When BaCo(AsO4)2 (R-3) is calculated with HSE06, the theoretical band gap is 2.77 eV. We ran r2SCAN+rVV10 on P6/mmm ThNi₂(0001)/Fm3̄m Cs₂PbCl₆(111) and found that its shortest distance across is 3.02 Å and its interface dipole is -1.90 eV.